Calculated properties

crystal, space group, system, theory, remark, result
Na3Tm2InSe6, C2/m, "thulium antisite on the indium site, optimal growth conditions for forming the defect", r2SCAN+rVV10 with HSE06 band edges, "Its formation energy is below zero at every Fermi level, so either the crystal takes up this defect in bulk, or a competing phase that would limit it isn't listed", charge-state 0 formation energy (EF at the VB maximum) -0.20 eV
HfWRu, P3m1, -, r²SCAN, -, V/N 16.5 Å^3/atom
bytízite (Cu3SbSe3), -, "nitrogen on the selenium site, 4c (0.01, 0.25, 0.36)", HSE06, -, transition level ε(0/−1) measured from the VBM 0.03 eV; transition level ε(0/−1) measured down from the CBM 1.29 eV
Li2Ca3N6, Pmma, -, r²SCAN, -, net magnetic moment μ 0.02 μB per atom
BiCuO2, C2/m, -, r2SCAN + SOC, "The undoped crystal's own electrons and holes change the coefficient by 10 μV/K or more up to 10¹⁹ per cm³ at 900 K, and the second set's often at heavier doping and lower temperature too. Those values, of which some even have their sign reversed, hang on the gap, and on giving electrons and holes the same relaxation time. r2SCAN usually makes a gap too narrow. HSE06 gives these bands a gap of 1.86 eV", electrical conductivity per relaxation time σ/τ of the undoped material in its most conductive direction at 600 K 0.0012 ×10¹⁸ per Ω m s; electrical conductivity per relaxation time σ/τ of the undoped material in its most conductive direction at 900 K 0.049 ×10¹⁸ per Ω m s; second-largest principal value of intrinsic σ/τ at 600 K 0.0011 ×10¹⁸ per Ω m s; second-largest principal value of intrinsic σ/τ at 900 K 0.043 ×10¹⁸ per Ω m s; undoped electrical conductivity over relaxation time along the third principal axis at 600 K 0.00077 ×10¹⁸ per Ω m s; undoped electrical conductivity over relaxation time along the third principal axis at 900 K 0.030 ×10¹⁸ per Ω m s
ordered In0.25Ga0.75Sb, P-43m, -, r²SCAN, -, r2SCAN high-frequency relative permittivity 16.41
SrNb5Se8, C2/m, -, r²SCAN, -, heat of formation -1.12 eV/atom
RuBi4I2, I4/m, T = 300 K, r2SCAN+rVV10, -, lattice thermal conductivity along the a axis within a single 100 nm grain 0.39 W/(m·K); lattice thermal conductivity along the b axis within a single 100 nm grain 0.39 W/(m·K); lattice contribution to the thermal conductivity along c within one grain of size 100 nm 1.3 W/(m·K)
K2CuMn2(SeH)Se3, Aem2, -, r²SCAN, -, maximal altermagnetic spin-splitting energy 0.30 eV; average altermagnetic (AM) splitting of opposite-spin bands 0.044 eV; stabilization energy of the best altermagnetic state over the best non-altermagnetic state 1.0 meV per magnetic atom
InAlRuO6, P-31c, T = 300 K, r²SCAN, "metallic, and in good metals electrons carry most of the heat; the lattice part leaves out scattering by electrons, so may be too high", a-axis phonon thermal conductivity κph 10 W/(m·K); κ_lat (b axis) 10 W/(m·K); lattice part of the thermal conductivity along c 8.3 W/(m·K)
Ca2Cu3Ga5, Ibam, -, r²SCAN, -, minimum copper–gallium bond distance d_min 2.41 Å; minimum calcium–gallium bond distance d_min 3.06 Å
Cs4RbCuO2Se, P4/mmm, -, r2SCAN+rVV10 shifted to the HSE06 gap, -, calculated blueshift of the absorption onset from the bandgap 0.64 eV; energy at which direct absorption first reaches 10 per micrometre 3.83 eV; direct contribution to the absorption coefficient at 589 nm 0.00 per μm; η_max of an ideal 0.5 μm thick solar cell (direct transitions only) 3.4 %